RhRu (space group Pmma) by r2SCAN => bulk modulus 313 GPa
NiRbAs (space group P4/nmm) by r2SCAN => bulk modulus 11 GPa
In2Ni6C (space group Fm-3m) by r2SCAN => bulk modulus 180 GPa
PdZrSc (space group P4mm) by r2SCAN => bulk modulus 102 GPa
Ti10Sc6C15 (space group Im-3m) by r2SCAN => bulk modulus 206 GPa
Sr4Ga6O12Te (space group I-43m) by LC-ωPBE => bulk modulus 84 GPa
Al3Rh2V (space group P4/mmm) by r2SCAN => bulk modulus 171 GPa
Sc8Ru2Zn (space group Imm2) by r2SCAN => bulk modulus 82 GPa
Sr2CaPd3Pt6 (space group R-3m) by r2SCAN => bulk modulus 140 GPa
Al4AgIrY2 (space group Amm2) by r2SCAN => bulk modulus 95 GPa
NiBi4S7 (space group C2/m) by r2SCAN => bulk modulus 39 GPa
La2(HPO3)3·2H2O (space group P-1) by r2SCAN => bulk modulus 44 GPa
NiCa2SrBa (space group P4/mmm) by r2SCAN => bulk modulus 20 GPa
sillenite-type Bi12O20P by r2SCAN => bulk modulus 57 GPa
Ni2Co3Fe3 (space group Pmmm) by r2SCAN => bulk modulus 192 GPa
In2Au3Pt (space group C2/m) by PET-OMAD-S (machine-learned potential) (remark: doubtful: it relaxed to a cell whose proportions differ from the given one's by over 8%) => bulk modulus 120 GPa
AgAsSeO6 (space group P312) by r2SCAN => bulk modulus 100 GPa
Sr2RhRuO6 (space group R-3) by r2SCAN => bulk modulus 180 GPa
PbFBr (space group Cmcm), started as P21/m by rVV10 => bulk modulus 23 GPa
Ru3O6H (space group Pmn21) by r2SCAN => bulk modulus 219 GPa
IrNiFeV (space group Pmmm) by r2SCAN => bulk modulus 221 GPa
Sn2Pd (space group Pnnm) by r2SCAN => bulk modulus 83 GPa
RuHf2B2 (space group P4/mbm) by r2SCAN => bulk modulus 232 GPa
Co2HfSiB (space group I4mm) by r2SCAN => bulk modulus 230 GPa
In5P3Te3 (space group Pmm2) by r2SCAN+rVV10 => bulk modulus 46 GPa
CaSrGe (space group P-62m) by r2SCAN => bulk modulus 36 GPa
Ga8CoDy2 (space group P4/mmm) by r2SCAN => bulk modulus 87 GPa
Al12MnMg16 (space group Cm) by r2SCAN => bulk modulus 55 GPa
Sn2Rh2Mg7 (space group Immm) by r2SCAN => bulk modulus 65 GPa
Ga3Zn4PdBa2 (space group P-4m2) by r2SCAN => bulk modulus 55 GPa
Cu3GeS4 (space group I-42m) by r2SCAN => bulk modulus 87 GPa
Y3Ge4 (space group Cmcm) by r2SCAN => bulk modulus 80 GPa